Calculated properties

r2SCAN meta-GGA gives Ni4Ag3 in I4/mmm a lowest optical phonon at the zone centre (negative if imaginary) of 60.43 cm⁻¹.